Within DFT (r2SCAN), SrCl2F8 [I422] is found to have an effective mass of conduction electrons within the a–b plane of 2.1 mₑ and an electron effective mass along the c axis of 1.6 mₑ.
KNaBeF4 [P21/m] was studied in DFT (r2SCAN), where its effective mass m_n* for electrons 2° away from the c axis equals 0.60 mₑ and its conduction-band effective mass normal to that direction equals 0.58 mₑ.
V3O5F3 [Cc] was studied in r2SCAN+U, where its electron effective mass along a direction 14° from [10−1] equals 1.7 mₑ and its electron effective mass along a direction 19° from [101] equals 6.3 mₑ.
Within DFT (r2SCAN), CsIn3 [I-4m2] is found to have an effective mass of conduction electrons within the a–b plane of 0.11 mₑ and an electron effective mass along the c axis of 0.37 mₑ.
Mn2GaCrO6 [P1] was studied in r2SCAN+U, where its electron effective mass along a direction 21° from [1−1−1] equals 3.9 mₑ, its electron effective mass along a direction 8° from [110] equals 4.2 mₑ and its electron effective mass along a direction 15° from [01−1] equals 5.9 mₑ.
Within DFT (r2SCAN), lithium hydrogen phosphate (Li2HPO4) [Pmn21] is found to have an electron effective mass along the c axis of 0.54 mₑ, an effective electron mass in the a direction of 0.56 mₑ and a conduction-band effective mass along b of 0.63 mₑ.
LiPmGeO4 [Pbcn] was studied in DFT (r2SCAN), where its effective electron mass in the a direction equals 0.43 mₑ, its conduction-band effective mass along b equals 0.48 mₑ and its electron effective mass along the c axis equals 0.57 mₑ.
KBaCrCl6 [P-31c] was studied in r2SCAN+U+rVV10, where its effective mass of conduction electrons within the a–b plane equals 14 mₑ and its electron effective mass along the c axis equals 10 mₑ.